Crystal, Symmetry, System, Functional, Remark, d_min(F–first shell) [Å]
Cd1 F6 Na1 Rb1, P312, "+1.5% shear, axes [11-20] and [0001]", r2SCAN, doubtful: two programs disagree under PBEsol, 2.052